Simulation summary

r2SCAN with HSE06 band edges predicts that an Al-for-Mg substitution (Al_Mg) in Mg2Si2As3P (C2, monoclinic) has a transition level above valence band (+1/0) of 1.79 eV and a transition level below conduction band (+1/0) of 0.04 eV.
HSE06 gives a Co-for-Al substitution (Co_Al) in barium aluminum oxide BaAl4O7 (Pmn21, orthorhombic) (site multiplicity 4, Wyckoff letter b, coordinates 0.25, 0.18, 0.47) a transition level above valence band (+1/0) of 0.73 eV, a transition level below conduction band (+1/0) of 5.33 eV, a transition level above valence band (0/-1) of 2.94 eV and a transition level below conduction band (0/-1) of 3.12 eV.
r2SCAN with HSE06 band edges gives a Mg-for-In substitution (Mg_In) in Cu2In2SeS3 (C2, monoclinic) a transition level above valence band (0/-1) of 0.05 eV and a transition level below conduction band (0/-1) of 1.04 eV.
HSE06 predicts that a vacant In site (Vac_In) in amorphous In0.1429Ga0.1429Zn0.1429O0.5714 (⟨…⟩ over sites) (remark: this method failed its lab check; a learned potential made the glass) has a transition level above valence band (-1/-2) of 2.37 eV, a transition level below conduction band (-1/-2) of 0.32 eV, a transition level above valence band (-2/-3) of 1.55 eV, a transition level below conduction band (-2/-3) of 1.14 eV, a transition level above valence band (-1/-3) of 1.96 eV and a transition level below conduction band (-1/-3) of 0.73 eV.
HSE06 gives Pm on K's site in K2Te (Fm-3m) (remark: further charges may be stable; 4f levels left out) a transition level above valence band (+2/+1) of 2.26 eV and a transition level below conduction band (+2/+1) of 0.74 eV.
r2SCAN predicts that a Br-for-O substitution (Br_O) in amorphous Sn0.3333O0.6667 (⟨…⟩ over sites) (remark: the same calculation in HSE06 failed its lab check; a learned potential made the glass; only 1 of 6 sites gave a value) has a transition level above valence band (+1/0) of 1.84 eV and a transition level above valence band (0/-1) of 1.87 eV.
HSE06 predicts that Mg on Y's site in Y6MoO12 (R-3) has a transition level above valence band (+1/-1) of 1.33 eV and a transition level below conduction band (+1/-1) of 2.53 eV.
r2SCAN+rVV10 with HSE06 band edges predicts that a Br-for-Se substitution (Br_Se) in TlSbP2Se6 (P21, monoclinic) (Wyckoff position 2a (0.34, 0.41, 0.99)) has a transition level above valence band (+1/-1) of 0.99 eV and a transition level below conduction band (+1/-1) of 1.08 eV.
DD-RSH-CAM predicts that a vacant Se site (Vac_Se) in MgZnTeSe (R3m, rhombohedral) has a transition level above valence band (+2/0) of 1.17 eV, a transition level below conduction band (+2/0) of 1.95 eV, a transition level above valence band (0/-1) of 2.62 eV, a transition level below conduction band (0/-1) of 0.49 eV, a transition level above valence band (-1/-2) of 2.97 eV and a transition level below conduction band (-1/-2) of 0.15 eV.
r2SCAN with HSE06 band edges predicts that C on As's site in ZnAlAsSe (R3m) has a transition level above valence band (0/-1) of 0.08 eV and a transition level below conduction band (0/-1) of 2.34 eV.
HSE06 gives an Al-for-Ge substitution (Al_Ge) in CuGeAsS (R3m, rhombohedral) a transition level above valence band (0/-1) of 0.07 eV and a transition level below conduction band (0/-1) of 0.32 eV.
HSE06 predicts that Ag vacancy in AgCd2AlS4 (I-42m) (remark: further charges may be stable) has a transition level above valence band (+1/-1) of 0.25 eV and a transition level below conduction band (+1/-1) of 2.22 eV.
r2SCAN gives a Si–Si defect pair (Si_Al–Si_Al) in corundum (Al2O3) a transition level above valence band (+2/-2) of 5.66 eV.
r2SCAN with HSE06 band edges gives a W self-interstitial (W_i) in zinc tungsten oxide Zn2WO4 (C2/c, monoclinic) (remark: further charges may be stable) a transition level above valence band (+3/+2) of 0.30 eV and a transition level below conduction band (+3/+2) of 1.57 eV.
r2SCAN with HSE06 band edges gives a S-for-F substitution (S_F) in strontium aluminum fluoride SrAlF5 (P21/c, monoclinic) (4e site (0.22, 0.61, 0.85)) (remark: further charges may be stable) a transition level above valence band (0/-1) of 5.40 eV and a transition level below conduction band (0/-1) of 4.42 eV.
r2SCAN with HSE06 band edges gives a Ca-for-La substitution (Ca_La) in A-type La2O3 (remark: further charges may be stable) a transition level above valence band (+1/-1) of 1.01 eV and a transition level below conduction band (+1/-1) of 4.28 eV.
r2SCAN with HSE06 band edges predicts that an O-for-As substitution (O_As) in Be2Sn2As3P (C2, monoclinic) (on the 4c site with fractional coordinates (0.25, 0.74, 0.7)) (remark: further charges may be stable) has a transition level above valence band (+1/-1) of 0.13 eV, a transition level below conduction band (+1/-1) of 1.23 eV, a transition level above valence band (-1/-2) of 1.13 eV and a transition level below conduction band (-1/-2) of 0.23 eV.
r2SCAN with HSE06 band edges predicts that an O self-interstitial (O_i) in Bi2O2(SO4) (C2/c, monoclinic) has a transition level above valence band (+2/+1) of 0.46 eV, a transition level below conduction band (+2/+1) of 3.58 eV, a transition level above valence band (+1/0) of 0.58 eV, a transition level below conduction band (+1/0) of 3.46 eV, a transition level above valence band (0/-2) of 1.77 eV and a transition level below conduction band (0/-2) of 2.26 eV.
r2SCAN with HSE06 band edges gives a vanadium-for-Sr substitution in barium strontium oxide BaSr3O4 (Cmmm, orthorhombic) (site multiplicity 2, Wyckoff letter b, coordinates 0.5, 0, 0) a transition level above valence band (+3/+2) of 1.91 eV, a transition level below conduction band (+3/+2) of 2.26 eV, a transition level above valence band (+2/+1) of 2.84 eV and a transition level above valence band (+1/0) of 3.26 eV.
r2SCAN gives C on N's site next to a vacancy of N in wurtzite AlN (P63mc) a transition level above valence band (+3/+2) of -0.33 eV, a transition level above valence band (+2/+1) of 0.77 eV, a transition level above valence band (+1/0) of 1.00 eV, a transition level above valence band (0/-1) of 4.06 eV and a transition level above valence band (-1/-2) of 4.70 eV.
r2SCAN with HSE06 band edges predicts that a vacant In site (Vac_In) in copper magnesium indium sulfide CuMg2InS4 (I-42m, tetragonal) (remark: further charges may be stable) has a transition level above valence band (+2/+1) of 0.36 eV and a transition level below conduction band (+2/+1) of 2.05 eV.
DD-RSH-CAM gives interstitial H in Sr4BiI5 (C2/m) a transition level above valence band (+1/-1) of 1.08 eV and a transition level below conduction band (+1/-1) of 1.62 eV.
HSE06 predicts that a H–Be defect pair (H_i–Be_Ga) in GaSb-I (remark: at or just beyond a band edge in HSE06) has a transition level above valence band (0/-2) of 0.85 eV and a transition level below conduction band (0/-2) of -0.10 eV.
r2SCAN gives an O–H defect pair (O_i–H_i) in monoclinic Ga2O3 a transition level above valence band (+2/+1) of 0.08 eV and a transition level above valence band (+1/-1) of 1.63 eV.
HSE06 gives N on O's site in YSc3O6 (Ia-3) a transition level above valence band (+3/+2) of 0.62 eV, a transition level below conduction band (+3/+2) of 4.81 eV, a transition level above valence band (+2/+1) of 1.82 eV, a transition level below conduction band (+2/+1) of 3.61 eV, a transition level above valence band (+1/0) of 1.91 eV and a transition level below conduction band (+1/0) of 3.52 eV.
HSE06 predicts that Se vacancy in ZnGa2Se4 (P-42m) has a transition level above valence band (+2/0) of 1.02 eV, a transition level below conduction band (+2/0) of 1.16 eV, a transition level above valence band (0/-2) of 2.07 eV and a transition level below conduction band (0/-2) of 0.10 eV.
HSE06 predicts that Ti on Al's site in Al2Si2O7 (C2/c) has a transition level above valence band (+1/0) of 3.24 eV, a transition level below conduction band (+1/0) of 3.95 eV, a transition level above valence band (0/-2) of 6.28 eV and a transition level below conduction band (0/-2) of 0.90 eV.
HSE06 predicts that Si on Al's site in CuZn2AlTe4 (I-42m) has a transition level above valence band (+1/0) of 1.43 eV, a transition level below conduction band (+1/0) of 0.83 eV, a transition level above valence band (0/-1) of 1.52 eV and a transition level below conduction band (0/-1) of 0.74 eV.
r2SCAN with HSE06 band edges predicts that an In-for-Sn substitution (In_Sn) in intermetallic Ba2Sn (Pnma, orthorhombic) has a transition level above valence band (+1/0) of 0.03 eV, a transition level below conduction band (+1/0) of 0.33 eV, a transition level above valence band (0/-1) of 0.31 eV and a transition level below conduction band (0/-1) of 0.06 eV.
r2SCAN with HSE06 band edges gives a Co-for-Al substitution (Co_Al) in Al4C2SeS (I-4, tetragonal) a transition level above valence band (+2/+1) of 0.22 eV, a transition level below conduction band (+2/+1) of 2.06 eV, a transition level above valence band (+1/0) of 0.66 eV, a transition level below conduction band (+1/0) of 1.63 eV, a transition level above valence band (0/-1) of 1.63 eV and a transition level below conduction band (0/-1) of 0.66 eV.
HSE06 gives Se on O's site in HfO2 (Pca21) (site 4a at 0.13 0.43 0.36) a transition level above valence band (+4/+2) of 1.33 eV, a transition level below conduction band (+4/+2) of 4.75 eV, a transition level above valence band (+2/0) of 2.09 eV and a transition level below conduction band (+2/0) of 3.99 eV.
HSE06 predicts that an Al-for-Zn substitution (Al_Zn) in Zn2SeS (P3m1, trigonal) (1b site (1/3, 2/3, 0.48)) has a transition level above valence band (+1/0) of 2.63 eV and a transition level below conduction band (+1/0) of 0.03 eV.